wolframite InNbO₄ (110)/c-BN (110) interface by r2SCAN+rVV10 → ideal work of separation (W_sep) 1.83 J/m2, shortest nearest-neighbor distance across the interface 1.49 Å, interface dipole barrier -1.40 eV
orthorhombic RuSb₂ (010)/tetragonal Bi₂O₂Se (112) interface, lattice match 2 by r2SCAN+rVV10 → ideal work of separation (W_sep) 0.574 J/m2, shortest nearest-neighbor distance across the interface 2.62 Å, interface dipole barrier 0.838 eV
cubic TaC (100)/hexagonal La (0001) interface by r2SCAN+rVV10 → ideal work of separation (W_sep) 2.57 J/m2, shortest nearest-neighbor distance across the interface 2.59 Å, contact potential across the interface 0.322 eV
P63mc AlN(11-20) on R-3c IrF3(01-12) by r2SCAN+rVV10 → ideal work of separation (W_sep) 2.34 J/m2, shortest nearest-neighbor distance across the interface 1.80 Å, interface dipole barrier -1.57 eV
monoclinic ZrSe₃ (001)/tetragonal ZrO₂ (100) interface, lattice match 2 by r2SCAN+rVV10 → ideal work of separation (W_sep) 0.573 J/m2, shortest nearest-neighbor distance across the interface 3.04 Å, interface dipole barrier -0.674 eV
bcc W (111)/Ruddlesden-Popper Ca₃Ti₂O₇ (100) interface by r2SCAN+rVV10 (remark: this method failed a lab check: work of separation) → ideal work of separation (W_sep) 2.20 J/m2
C2/c Nb2O5(100) on Fm-3m ZrO2(110) by r2SCAN+rVV10 → ideal work of separation (W_sep) 1.81 J/m2, shortest nearest-neighbor distance across the interface 1.92 Å, interface dipole barrier 2.28 eV
bcc Cs (110)/cubic AlP (110) interface by r2SCAN+rVV10 (remark: this method failed a lab check: work of separation) → ideal work of separation (W_sep) 0.713 J/m2
monoclinic As₂Te₃ (100)/cubic KMgF₃ (100) interface by r2SCAN+rVV10 → ideal work of separation (W_sep) 0.18 J/m2, shortest nearest-neighbor distance across the interface 3.14 Å, interface dipole barrier -0.26 eV
cubic FeCo (110)/rock-salt MgO (100) interface by r2SCAN+rVV10 (remark: this method failed a lab check: work of separation) → ideal work of separation (W_sep) 0.964 J/m2
cubic InAs (111)A/hexagonal WSe₂ (0001) interface by r2SCAN+rVV10 → ideal work of separation (W_sep) 0.343 J/m2, shortest nearest-neighbor distance across the interface 3.40 Å, interface dipole barrier 0.147 eV
Pm-3m YZn(111) on Fm-3m Pt(111) by r2SCAN+rVV10 → ideal work of separation (W_sep) 4.72 J/m2, shortest nearest-neighbor distance across the interface 2.49 Å, contact potential across the interface -3.29 eV
hexagonal Mo₂GaC (0001)/rhombohedral Th₃N₄ (0001) interface by r2SCAN+rVV10 (remark: this method failed a lab check: work of separation) → ideal work of separation (W_sep) 2.97 J/m2
rhombohedral BaGeF₆ (112̄0)/cubic AlAs (110) interface by r2SCAN+rVV10 → ideal work of separation (W_sep) 0.214 J/m2, shortest nearest-neighbor distance across the interface 1.91 Å, interface dipole barrier -0.870 eV
hcp Os (101̄0)/hexagonal TiSe (101̄0) interface by r2SCAN+rVV10 → ideal work of separation (W_sep) 3.46 J/m2, shortest nearest-neighbor distance across the interface 2.41 Å, contact potential across the interface 1.26 eV
tetragonal W₅Si₃ (100)/α-ThSiO₄ (110) interface by r2SCAN+rVV10 (remark: this method failed a lab check: work of separation) → ideal work of separation (W_sep) 1.02 J/m2